{"formula": "Li3 Nb1 S2 Se2", "sg": "Cc, #9", "case": "Cc atomic arrangement with 53% mixed pairs", "xc": "MACE-MPA-0+D3(BJ) (machine-learned potential)", "remark": "doubtful: a label or description may not fit the structure that was computed", "energy difference ΔE with respect to the Cmm2 ordered configuration [meV per atom]": 1.246}